Simulation summary

Task: estimate the DFT (PBEsol) result for Hf<sub>4</sub>PdCu (P4/mmm).
Answer: unit cell volume (Z = 1) 110.8 Å³

Task: estimate the SCAN result for CsY2TlTe4 (P-6m2).
Answer: unit cell volume (8 atoms) 296.9 Å³

Q: What does HSE06 hybrid DFT give for Ge(TeO<sub>3</sub>)<sub>2</sub> (P2<sub>1</sub>/c)?
A: The unit cell volume (18 atoms) is 278.6 Å³ and the volume per atom is 15.48 Å³.

Q: What does DFT (PBEsol) give for Ru2CuAl3 (Cmmm)?
A: The unit cell volume (12 atoms) is 156.5 Å³.

Task: estimate the r2SCAN meta-GGA result for fergusonite neodymium orthoniobate.
Answer: unit cell volume 321.8 Å³ and number of formula units Z 4

Task: estimate the r2SCAN+rVV10 result for NaYTe<sub>2</sub> (R-3m).
Answer: unit cell volume (hexagonal axes, 12 atoms) 375.6 Å³ and volume per atom 31.30 Å³

Q: What does DFT (PBEsol) give for wurtzite-kesterite AZTS?
A: The unit cell volume (Z = 2) is 356.7 Å³ and the volume per atom is 22.29 Å³.

Q: What does DFT (PBEsol) give for gallium monoarsenide?
A: The unit cell volume (8 atoms) is 184.3 Å³ and the volume per atom is 23.03 Å³.

Task: estimate the r2SCAN meta-GGA result for chromium diphosphide (C2/m).
Answer: unit cell volume (12 atoms) 150.2 Å³

Q: What does EAM (force field) give for Ta<sub>2</sub>WMo<sub>6</sub> (C2/m)?
A: The unit cell volume (Z = 2) is 289.9 Å³ and the volume per atom is 16.10 Å³.

Task: estimate the r2SCAN+D3(BJ) result for Ba2IrO4 (I4/mmm).
Answer: unit cell volume 212.7 Å³, number of atoms in the cell 14 and volume per atom 15.19 Å³

Task: estimate the r2SCAN+U result for SrCu(TeO<sub>3</sub>)<sub>2</sub> (C2/c).
Answer: unit cell volume 662.8 Å³, number of formula units Z 4 and volume per atom 16.57 Å³

Task: estimate the DFT (PBEsol) result for Cr<sub>3</sub>N (P6<sub>3</sub>22).
Answer: unit cell volume (8 atoms) 79.06 Å³

Q: What does DFT (PBEsol) give for thiospinel magnesium thiochromite?
A: The unit cell volume is 1022 Å³ and the number of atoms in the cell is 56.

Task: estimate the r2SCAN meta-GGA result for Ba<sub>2</sub>Ag<sub>2</sub>ZnO<sub>2</sub>Se<sub>2</sub> (I4/mmm).
Answer: unit cell volume (18 atoms) 362.0 Å³

Task: estimate the r2SCAN+U result for CaScMoO<sub>4</sub> (P4<sub>1</sub>22).
Answer: unit cell volume 376.9 Å³ and number of atoms in the cell 28